Calculations on Fe2O6W (Cc, monoclinic) with r2SCAN+U yield an energy gain of the lowest magnetic state found (collinear or noncollinear) over the trial's own order of 0.8 meV per magnetic atom, a stabilisation energy of non-collinear magnetic order at fixed crystal structure of 0.8 meV per magnetic atom, a relative spin angle θ for the closest neighbors that are not collinear of 23 degrees, an E(lowest collinear) − E(noncollinear) of 0.8 meV per magnetic atom, an energy gain of noncoplanar order over the lowest coplanar or collinear state of 0.0 meV per magnetic atom and a ΔE = E(FM) − E(lowest order, noncollinear included) of 212 meV per magnetic atom.